{"compound": "ZrC₁₂", "space_group": "Fm3̄m, #225", "method": "r2SCAN", "conventional cell volume (Z = 4) [Å³]": 369.2}
{"compound": "Ba2Sr2S3O", "space_group": "I4/mmm", "method": "MACE-MPA-0+D3(BJ) (machine-learned potential)", "unit cell volume [Å³]": 442.9, "number of atoms in the cell": 16}
{"compound": "Os₂HoSi₂", "space_group": "I4/mmm, #139", "method": "r2SCAN", "cell volume [Å³]": 165.2, "number of formula units Z": 2}
{"compound": "hcp magnesium", "method": "MEAM (force field)", "unit cell volume (2 atoms) [Å³]": 46.35, "volume per atom [Å³]": 23.17}
{"compound": "AuCaSb", "space_group": "F4̄3m, #216", "method": "LDA", "cell volume V (Z = 4) [Å³]": 290.9}
{"compound": "Ir₂Rh₄P", "space_group": "P4/mmm, #123", "method": "r2SCAN", "conventional cell volume (Z = 1) [Å³]": 98.21, "volume per atom [Å³]": 14.03}
{"compound": "PdGe₄", "space_group": "Ccce, #68", "method": "r2SCAN", "conventional cell volume (20 atoms) [Å³]": 356.9}
{"compound": "GdPd2O4", "space_group": "I41/a", "method": "r2SCAN", "unit cell volume [Å³]": 338.0, "number of atoms in the cell": 28}
{"compound": "AgKC₂", "space_group": "P4/mmm, #123", "method": "HSE06", "cell volume V [Å³]": 99.17, "number of formula units Z": 1}
{"compound": "Na3Mn2OsH9", "space_group": "R32", "method": "r2SCAN+rVV10", "cell volume (hexagonal axes, Z = 3) [Å³]": 502.2}
{"compound": "ZrHfN2", "space_group": "P4/mmm", "method": "PBE", "cell volume V [Å³]": 47.66, "number of formula units Z": 1}
{"compound": "La4Zn3Si", "space_group": "P4/mmm", "method": "r2SCAN", "volume of the conventional unit cell (8 atoms) [Å³]": 211.4}
{"compound": "Mg₂Sr₃BaSb₄", "space_group": "Cm, #8", "method": "HISS", "conventional cell volume [Å³]": 708.5, "number of formula units Z": 2, "volume per atom [Å³]": 35.43}
{"compound": "PdCuRbF₅", "space_group": "Imma, #74", "method": "r2SCAN+U", "conventional cell volume [Å³]": 496.6, "number of atoms in the cell": 32}
{"compound": "CoCuSi2", "space_group": "Pmn21", "method": "PBE", "cell volume [Å³]": 100.5, "number of atoms in the cell": 8}
{"compound": "Li₃B₄C₄", "space_group": "P2/m, #10", "method": "r2SCAN", "volume of the unit cell [Å³]": 90.97, "number of formula units Z": 1}
{"compound": "Ti₆SiBi₂", "space_group": "P6̄2m, #189", "method": "r2SCAN", "volume of the conventional unit cell [Å³]": 167.7, "number of formula units Z": 1}
{"compound": "Y₂K₂S₃O", "space_group": "Pm, #6", "method": "r2SCAN", "unit cell volume (Z = 1) [Å³]": 191.7}
{"compound": "Lu2B2O4SeS", "space_group": "Cm", "method": "SevenNet-0 (machine-learned potential)", "unit cell volume [Å³]": 367.2, "number of formula units Z": 2, "volume per atom [Å³]": 18.36}
{"compound": "Mg4IrPdIn2", "space_group": "P-6m2", "method": "MACE-MPA-0 (machine-learned potential)", "unit-cell volume [Å³]": 160.6, "number of atoms in the cell": 8}
{"compound": "CePbBa₂O₆", "space_group": "P2₁/c, #14", "method": "r2SCAN", "conventional cell volume [Å³]": 329.0, "number of formula units Z": 2}
{"compound": "Ta₅N₆", "space_group": "P6₃/mcm, #193", "method": "MACE-MPA-0 (machine-learned potential)", "cell volume [Å³]": 246.4, "number of formula units Z": 2}
{"compound": "europium oxysulfate", "space_group": "C2/c, #15", "method": "r2SCAN", "conventional cell volume (36 atoms) [Å³]": 447.8}
{"compound": "Cs2GeF6", "space_group": "Fm-3m", "method": "PET-MAD-S 1.6 (machine-learned potential)", "volume of the conventional unit cell [Å³]": 723.3, "number of formula units Z": 4}
{"compound": "Hf2ZnB2", "space_group": "P-6m2", "method": "r2SCAN", "unit cell volume (Z = 1) [Å³]": 68.90}
{"compound": "InCuI₃Br", "space_group": "Cm, #8", "method": "PBE+D3(BJ)", "unit cell volume [Å³]": 379.9, "number of formula units Z": 2, "volume per atom [Å³]": 31.66}
{"compound": "Rh₃Ce", "space_group": "Pm3̄m, #221", "method": "vdW-DF3-opt2", "cell volume V [Å³]": 65.48, "number of formula units Z": 1, "volume per atom [Å³]": 16.37}
{"compound": "GaRuCoTa", "space_group": "F4̄3m, #216", "method": "r2SCAN", "unit cell volume (Z = 4) [Å³]": 222.6}
{"compound": "Al₅N₂PAs₂", "space_group": "R3m, #160", "method": "r2SCAN", "unit cell volume (hexagonal axes, 30 atoms) [Å³]": 509.7}
{"compound": "quaternary Heusler GaCoFeCr", "space_group": "F4̄3m, #216", "method": "PET-OMat-S (machine-learned potential)", "conventional cell volume [Å³]": 198.2, "number of atoms in the cell": 16}
{"compound": "Ag2HgI4", "space_group": "P-42m", "method": "optB88-vdW", "unit cell volume [Å³]": 271.9, "number of formula units Z": 1}
{"compound": "Ga2AlN3", "space_group": "Cm", "method": "r2SCAN+D3(BJ)", "volume of the conventional unit cell (24 atoms) [Å³]": 262.9}